{"compound": "triclinic C10H10N2NaO4ReS2", "space_group": "P-1, triclinic", "method": "r2SCAN+rVV10", "mean Bader atomic volume of sodium [Å^3]": 8.7, "mean Bader atomic volume of rhenium [Å^3]": 13.9, "mean Bader atomic volume of carbon [Å^3]": 9.1, "mean Bader atomic volume of oxygen [Å^3]": 17.7, "mean Bader atomic volume of nitrogen [Å^3]": 12.2, "mean Bader atomic volume of hydrogen [Å^3]": 5.3}
{"compound": "orthorhombic AgBiS4Zr", "space_group": "Imma, orthorhombic", "method": "r2SCAN meta-GGA", "mean Bader atomic volume of silver [Å^3]": 23.6, "mean Bader atomic volume of bismuth [Å^3]": 21.4, "mean Bader atomic volume of zirconium [Å^3]": 12.8, "mean Bader atomic volume of sulfur [Å^3]": 28.1}
{"compound": "orthorhombic NbPt6Rh5", "space_group": "Immm, orthorhombic", "method": "r2SCAN meta-GGA", "mean Bader atomic volume of niobium [Å^3]": 11.2, "mean Bader atomic volume of rhodium [Å^3]": 13.9, "mean Bader atomic volume of platinum [Å^3]": 16.1}
{"compound": "Ca2Pd2Si", "space_group": "C2/c", "method": "r2SCAN meta-GGA", "mean Bader atomic volume of calcium [Å^3]": 14.3, "mean Bader atomic volume of palladium [Å^3]": 26.2, "mean Bader atomic volume of silicon [Å^3]": 23.0}
{"compound": "hexagonal Ir6LaSi4", "space_group": "P-6m2, hexagonal", "method": "r2SCAN meta-GGA", "mean Bader atomic volume of lanthanum [Å^3]": 18.1, "mean Bader atomic volume of iridium [Å^3]": 18.3, "mean Bader atomic volume of silicon [Å^3]": 9.3}
{"compound": "orthorhombic FeNiRuV", "space_group": "Pmmm, orthorhombic", "method": "r2SCAN meta-GGA", "mean Bader atomic volume of vanadium [Å^3]": 9.4, "mean Bader atomic volume of iron [Å^3]": 11.2, "mean Bader atomic volume of nickel [Å^3]": 12.2, "mean Bader atomic volume of ruthenium [Å^3]": 16.2}
{"compound": "rhombohedral EuGa2O7Sb2", "space_group": "R32, rhombohedral", "method": "r2SCAN meta-GGA", "mean Bader atomic volume of europium [Å^3]": 19.8, "mean Bader atomic volume of gallium [Å^3]": 8.8, "mean Bader atomic volume of antimony [Å^3]": 23.3, "mean Bader atomic volume of oxygen [Å^3]": 16.5}
{"compound": "orthorhombic Ca2CuSr3", "space_group": "Immm, orthorhombic", "method": "r2SCAN meta-GGA", "mean Bader atomic volume of strontium [Å^3]": 31.6, "mean Bader atomic volume of calcium [Å^3]": 61.1, "mean Bader atomic volume of copper [Å^3]": 48.7}
{"compound": "tetragonal BiIn3Te2", "space_group": "I4/mmm, tetragonal", "method": "r2SCAN+rVV10", "mean Bader atomic volume of bismuth [Å^3]": 35.1, "mean Bader atomic volume of indium [Å^3]": 23.6, "mean Bader atomic volume of tellurium [Å^3]": 36.4}
{"compound": "triclinic Cu3O14P4", "space_group": "P-1, triclinic", "method": "r2SCAN meta-GGA", "mean Bader atomic volume of copper [Å^3]": 8.0, "mean Bader atomic volume of phosphorus [Å^3]": 2.8, "mean Bader atomic volume of oxygen [Å^3]": 13.7}
{"compound": "Ca3Mg2Au4", "space_group": "C2/m", "method": "r2SCAN meta-GGA", "mean Bader atomic volume of calcium [Å^3]": 14.6, "mean Bader atomic volume of magnesium [Å^3]": 8.0, "mean Bader atomic volume of gold [Å^3]": 38.3}
{"compound": "monoclinic ordered Sr0.5Ca0.5Br2", "space_group": "P2/m, monoclinic", "method": "r2SCAN+rVV10", "mean Bader atomic volume of strontium [Å^3]": 19.4, "mean Bader atomic volume of calcium [Å^3]": 14.0, "mean Bader atomic volume of bromine [Å^3]": 42.1}
{"compound": "YbCoO3", "space_group": "Pnma", "method": "r2SCAN+U", "mean Bader atomic volume of ytterbium [Å^3]": 11.4, "mean Bader atomic volume of cobalt [Å^3]": 7.1, "mean Bader atomic volume of oxygen [Å^3]": 10.6}
{"compound": "trigonal AcH8Li2Rh", "space_group": "P-3m1, trigonal", "method": "r2SCAN meta-GGA", "mean Bader atomic volume of lithium [Å^3]": 3.5, "mean Bader atomic volume of actinium [Å^3]": 24.4, "mean Bader atomic volume of rhodium [Å^3]": 17.2, "mean Bader atomic volume of hydrogen [Å^3]": 8.8}
{"compound": "orthorhombic AuLa2Rh", "space_group": "Amm2, orthorhombic", "method": "r2SCAN meta-GGA", "mean Bader atomic volume of lanthanum [Å^3]": 23.0, "mean Bader atomic volume of rhodium [Å^3]": 27.2, "mean Bader atomic volume of gold [Å^3]": 29.7}
{"compound": "monoclinic Cu2ScZn2", "space_group": "P21/m, monoclinic", "method": "r2SCAN meta-GGA", "mean Bader atomic volume of scandium [Å^3]": 11.6, "mean Bader atomic volume of copper [Å^3]": 16.2, "mean Bader atomic volume of zinc [Å^3]": 16.3}
{"compound": "monoclinic In2Ni8Sb", "space_group": "C2/m, monoclinic", "method": "r2SCAN meta-GGA", "mean Bader atomic volume of nickel [Å^3]": 11.9, "mean Bader atomic volume of indium [Å^3]": 15.1, "mean Bader atomic volume of antimony [Å^3]": 16.6}
{"compound": "Ca3GaN3", "space_group": "P63/m", "method": "r2SCAN meta-GGA", "mean Bader atomic volume of calcium [Å^3]": 13.3, "mean Bader atomic volume of gallium [Å^3]": 14.0, "mean Bader atomic volume of nitrogen [Å^3]": 19.4}
{"compound": "monoclinic AgAl3Ba2", "space_group": "Cm, monoclinic", "method": "r2SCAN meta-GGA", "mean Bader atomic volume of barium [Å^3]": 30.8, "mean Bader atomic volume of silver [Å^3]": 33.3, "mean Bader atomic volume of aluminum [Å^3]": 26.9}
{"compound": "trigonal O9Sr3Ti2Y", "space_group": "P-3m1, trigonal", "method": "r2SCAN meta-GGA", "mean Bader atomic volume of strontium [Å^3]": 17.0, "mean Bader atomic volume of yttrium [Å^3]": 11.5, "mean Bader atomic volume of titanium [Å^3]": 6.7, "mean Bader atomic volume of oxygen [Å^3]": 14.0}
{"compound": "Sr3Pd2Ag2Ge4", "space_group": "Immm", "method": "r2SCAN meta-GGA", "mean Bader atomic volume of strontium [Å^3]": 19.5, "mean Bader atomic volume of palladium [Å^3]": 21.2, "mean Bader atomic volume of silver [Å^3]": 27.4, "mean Bader atomic volume of germanium [Å^3]": 24.3}
{"compound": "La2Pt4Ga3", "space_group": "Cmce", "method": "r2SCAN meta-GGA", "mean Bader atomic volume of lanthanum [Å^3]": 19.9, "mean Bader atomic volume of platinum [Å^3]": 22.8, "mean Bader atomic volume of gallium [Å^3]": 13.6}
{"compound": "cubic AgCu4Nd", "space_group": "F-43m, cubic", "method": "r2SCAN meta-GGA", "mean Bader atomic volume of neodymium [Å^3]": 17.7, "mean Bader atomic volume of copper [Å^3]": 13.9, "mean Bader atomic volume of silver [Å^3]": 19.2}
{"compound": "AuCu3-type YSn3", "space_group": "Pm-3m", "method": "r2SCAN meta-GGA", "mean Bader atomic volume of yttrium [Å^3]": 17.1, "mean Bader atomic volume of tin [Å^3]": 28.8}